Simulation summary

With r2SCAN+rVV10 with HSE06 band edges, we obtain for the point defect O_I in PtI3 (C2/c, No. 15) (8f site at (0.14, 0.1, 0.12), in equilibrium with the host's decomposition products) a formation energy with Fermi level at valence band top (charge +1) of 2.49 eV, a formation energy with Fermi level at valence band top (charge 0) of 1.81 eV and a formation energy with Fermi level at valence band top (charge -1) of 2.48 eV.
Calculations on the point defect F_O in sphene (CaTiSiO5) (C2/c, No. 15) (Wyckoff site 4e at 0, 0.07, 0.25, growth conditions giving the lowest defect formation energy) with r2SCAN with HSE06 band edges (remark: further charges may be stable; Its formation energy is below zero at every Fermi level, so either the crystal takes up this defect in bulk, or a competing phase that would limit it isn't listed) yield a formation energy with Fermi level at valence band top (charge +1) of -4.10 eV and a formation energy with Fermi level at valence band top (charge 0) of -0.22 eV.
Calculations on S vacancy in Ge3SeS2 (P21/m) (site 2e at 0.73 0.25 0.95, in the growth that favours it most) with r2SCAN+rVV10 with HSE06 band edges (remark: further charges may be stable) yield a formation energy with Fermi level at valence band top (charge +2) of 0.96 eV, a formation energy with Fermi level at valence band top (charge +1) of 1.47 eV, a formation energy with Fermi level at valence band top (charge 0) of 1.56 eV, a formation energy with Fermi level at valence band top (charge -1) of 2.05 eV and a formation energy with Fermi level at valence band top (charge -2) of 2.62 eV.
Calculations on the point defect H_i in Li2GeO3 (Cmc21, No. 36) (at the chemical potential limit most favorable to the defect) with r2SCAN with HSE06 band edges yield a formation energy with Fermi level at valence band top (charge +1) of -2.12 eV and a formation energy with Fermi level at valence band top (charge -1) of 6.64 eV.
Calculations on the point defect Al_Ge in stannite Ag2CdGeSe4 (at the chemical potential limit most favorable to the defect) with r2SCAN+rVV10 with HSE06 band edges yield a formation energy with Fermi level at valence band top (charge 0) of 0.76 eV and a formation energy with Fermi level at valence band top (charge -1) of 0.81 eV.
With r2SCAN with HSE06 band edges, we obtain for the point defect S_i in olivine-type Ca2SiS4 (at the chemical potential limit most favorable to the defect) a formation energy with Fermi level at valence band top (charge +2) of -0.44 eV, a formation energy with Fermi level at valence band top (charge +1) of 0.13 eV, a formation energy with Fermi level at valence band top (charge 0) of 0.95 eV, a formation energy with Fermi level at valence band top (charge -1) of 3.86 eV and a formation energy with Fermi level at valence band top (charge -2) of 6.16 eV.
With r2SCAN with HSE06 band edges, we obtain for Mg vacancy in MgGa2SiN4 (I-42m) (in the growth that favours it most) (remark: further charges may be stable) a formation energy with Fermi level at valence band top (charge +4) of 4.32 eV, a formation energy with Fermi level at valence band top (charge +3) of 4.55 eV, a formation energy with Fermi level at valence band top (charge +1) of 3.77 eV, a formation energy with Fermi level at valence band top (charge 0) of 4.83 eV, a formation energy with Fermi level at valence band top (charge -1) of 6.29 eV and a formation energy with Fermi level at valence band top (charge -2) of 8.36 eV.
With r2SCAN with HSE06 band edges, we obtain for Sr on Cs's site in CsSbF4 (Pbam) (site 4h at 0.14 0.76 0.5, in the growth that favours it most) a formation energy with Fermi level at valence band top (charge +1) of -1.87 eV, a formation energy with Fermi level at valence band top (charge 0) of 1.28 eV and a formation energy with Fermi level at valence band top (charge -1) of 6.67 eV.
Calculations on interstitial H in BaY4Si5O17 (P21/m) (in the growth that favours it most) with r2SCAN with HSE06 band edges yield a formation energy with Fermi level at valence band top (charge +1) of -2.09 eV, a formation energy with Fermi level at valence band top (charge 0) of 3.15 eV and a formation energy with Fermi level at valence band top (charge -1) of 6.54 eV.
Calculations on the point defect Mg_i in o-HfO2 (Pca21, No. 29) (at the chemical potential limit most favorable to the defect) with r2SCAN with HSE06 band edges (remark: further charges may be stable) yield a formation energy with Fermi level at valence band top (charge +2) of -4.93 eV.
With r2SCAN+rVV10 with HSE06 band edges, we obtain for the point defect v_Be in Ag2BeSnSe4 (I-42m, No. 121) (at the chemical potential limit most favorable to the defect) a formation energy with Fermi level at valence band top (charge 0) of 1.01 eV, a formation energy with Fermi level at valence band top (charge -1) of 1.14 eV and a formation energy with Fermi level at valence band top (charge -2) of 1.61 eV.
With r2SCAN+rVV10 with HSE06 band edges, we obtain for the point defect v_Se in TlSbP2Se6 (P21, No. 4) (2a (0.09, 0.7, 0.23), allowed μi giving the lowest defect ΔHf) (remark: further charges may be stable) a formation energy with Fermi level at valence band top (charge +2) of 0.11 eV, a formation energy with Fermi level at valence band top (charge +1) of 0.33 eV and a formation energy with Fermi level at valence band top (charge 0) of 0.58 eV.
Calculations on Li on Zn's site in ZnBe2Se3 (Cc) (in the growth that favours it most) with r2SCAN with HSE06 band edges yield a formation energy with Fermi level at valence band top (charge 0) of 1.31 eV and a formation energy with Fermi level at valence band top (charge -1) of 1.41 eV.
Calculations on the point defect Ca_i in Ca2Al2O5 (Fmmm, No. 69) (at the chemical potential limit most favorable to the defect) with r2SCAN with HSE06 band edges (remark: further charges may be stable) yield a formation energy with Fermi level at valence band top (charge +2) of -4.37 eV and a formation energy with Fermi level at valence band top (charge 0) of 4.71 eV.
With r2SCAN with HSE06 band edges, we obtain for the point defect Hf_Sr in Sr2Hf3O8 (C2/m, No. 12) (at the chemical potential limit most favorable to the defect) (remark: further charges may be stable) a formation energy with Fermi level at valence band top (charge +2) of -7.49 eV, a formation energy with Fermi level at valence band top (charge +1) of -2.62 eV, a formation energy with Fermi level at valence band top (charge 0) of 2.85 eV, a formation energy with Fermi level at valence band top (charge -1) of 8.15 eV, a formation energy with Fermi level at valence band top (charge -2) of 13.76 eV and a formation energy with Fermi level at valence band top (charge -3) of 19.63 eV.
Calculations on the point defect Li_i in CsNO2 (P3121, No. 152) (chemical potentials set by the host's decomposition products) with r2SCAN with HSE06 band edges yield a formation energy with Fermi level at valence band top (charge +1) of -1.28 eV and a formation energy with Fermi level at valence band top (charge 0) of 1.58 eV.
Calculations on the point defect F_Te in RhGeTe3 (R-3, No. 148) (at the chemical potential limit most favorable to the defect) with r2SCAN+rVV10 with HSE06 band edges (remark: further charges may be stable) yield a formation energy with Fermi level at valence band top (charge +1) of 1.75 eV, a formation energy with Fermi level at valence band top (charge 0) of 2.08 eV and a formation energy with Fermi level at valence band top (charge -1) of 2.37 eV.
With r2SCAN with HSE06 band edges, we obtain for the point defect Tm_Sr in BaSrO2 (R-3m, No. 166) (at the chemical potential limit most favorable to the defect) (remark: further charges may be stable) a formation energy with Fermi level at valence band top (charge +1) of -3.34 eV and a formation energy with Fermi level at valence band top (charge 0) of 0.66 eV.
Calculations on the point defect F_O in gamma-Ba4Ta2O9 (P63/m, No. 176) (6h site at (0.47, 0.05, 0.25), under the most favorable growth conditions for the defect) with r2SCAN with HSE06 band edges yield a formation energy with Fermi level at valence band top (charge +1) of -3.15 eV, a formation energy with Fermi level at valence band top (charge 0) of 1.28 eV and a formation energy with Fermi level at valence band top (charge -1) of 6.62 eV.
With r2SCAN with HSE06 band edges, we obtain for the point defect H_i in Ag2HfF6 (P-62m, No. 189) (at the chemical potential limit most favorable to the defect) a formation energy with Fermi level at valence band top (charge +1) of -0.67 eV, a formation energy with Fermi level at valence band top (charge 0) of 2.98 eV and a formation energy with Fermi level at valence band top (charge -1) of 5.99 eV.
With r2SCAN with HSE06 band edges, we obtain for the point defect v_Si in K2Ca6Si4O15 (P2/c, No. 13) (4g site at (0.22, 0.21, 0.24), under growth conditions most favorable to the defect) a formation energy with Fermi level at valence band top (charge +1) of 1.91 eV, a formation energy with Fermi level at valence band top (charge 0) of 3.69 eV, a formation energy with Fermi level at valence band top (charge -1) of 6.55 eV, a formation energy with Fermi level at valence band top (charge -2) of 9.42 eV, a formation energy with Fermi level at valence band top (charge -3) of 12.57 eV and a formation energy with Fermi level at valence band top (charge -4) of 16.30 eV.
With r2SCAN with HSE06 band edges, we obtain for Bi vacancy in BiCuPtS3 (P212121) (in the growth that favours it most) a formation energy with Fermi level at valence band top (charge +1) of 2.00 eV and a formation energy with Fermi level at valence band top (charge -3) of 3.80 eV.
Calculations on the point defect F_O in K2ZrSi3O9 (P63/m, No. 176) (12i, frac. coords. 0.02 0.76 0.62, growth conditions minimizing the defect's E_form) with r2SCAN with HSE06 band edges yield a formation energy with Fermi level at valence band top (charge +1) of -3.32 eV, a formation energy with Fermi level at valence band top (charge 0) of 2.51 eV, a formation energy with Fermi level at valence band top (charge -1) of 6.95 eV and a formation energy with Fermi level at valence band top (charge -2) of 13.86 eV.
With r2SCAN with HSE06 band edges, we obtain for the point defect v_F in ZnRhF5 (C2/c, No. 15) (Wyckoff site 4e at 0, 0.12, 0.25, growth conditions giving the lowest defect formation energy) a formation energy with Fermi level at valence band top (charge +1) of 0.46 eV, a formation energy with Fermi level at valence band top (charge 0) of 1.27 eV and a formation energy with Fermi level at valence band top (charge -1) of 3.33 eV.